Computed values

[PBEsol] La₂PdZnO₆ (space group R3̄), Ga on the Zn site, 1 in 4: calculated widest gap near the Fermi level = 1.088 eV, calculated gap between filled and empty levels = 0.000 eV
[HSE06] Cd₅HgS₆ (space group P2), Cl on the S site (next to 4 Cd), 1 in 12: calculated widest gap near the Fermi level = 1.598 eV, calculated gap between filled and empty levels = 0.000 eV
[LDA] Zn₄HfSnO₈ (space group P2/m): calculated widest gap near the Fermi level = 1.792 eV, calculated gap between filled and empty levels = 1.792 eV
[HSE06] In₃Al₄As₇ (space group Cm), neutral vacancy on the As sublattice (site 5 of 7), 42-atom cell (remark: doubtful): calculated widest gap near the Fermi level = 0.561 eV, net spin moment of the cell = 0.500 μB, largest spin moment on one atom = 0.076 μB